Tl2CeCu2Se4 in C2/m
functional: a photodiode's simulation (drift-diffusion, with HSE06's gap and carriers and r2SCAN's spectrum)
quantum efficiency at a wavelength of 850 nm: 0.00 %